Q: What does r²SCAN give for Y2B2Cl (P-6m2, hexagonal)?
A: The net moment is 0.00 μB/formula unit.

Q: What does r²SCAN+rVV10 give for Rb4ThPu3Se8 (R-3m, rhombohedral)?
A: The magnetic moment is 16.0 μB/formula unit.

Q: What does r²SCAN give for LaCu3Ga2Rh2O12 (Pn-3, cubic)?
A: The total spin moment is 0.00 μB per formula unit.

Task: estimate the HSEsol result for Zr5RuCo4 (P4/mmm, tetragonal).
Answer: total magnetic moment per formula unit 4.22 μB

Q: What does r²SCAN+rVV10 give for Li6PdSc2O7 (P-1, triclinic)?
A: The magnetic moment is 0.00 μB per formula unit.

Q: What does GGA-PBEsol give for MnCoPt (I4mm, tetragonal)?
A: The total magnetic moment per formula unit is 0.00 μB.

Q: What does r²SCAN+rVV10 give for AmScSb (P4/nmm)?
A: The magnetic moment is 8.93 μB/formula unit.

Q: What does r²SCAN give for Pt2GaGe (P21, monoclinic)?
A: The total magnetic moment is 0.00 μB per formula unit.